Computed values

Within DFT (r2SCAN), Sc3Ta2WC6 (C2/m) is found to have a shear modulus G of 197 GPa, an elastic modulus (E) of 470 GPa, a ν of 0.19, a crystal density of 9.08 g/cc, a bulk modulus −V(∂P/∂V) of 254 GPa and a universal anisotropy index (5G_V/GR + KV/KR − 6) of 0.04.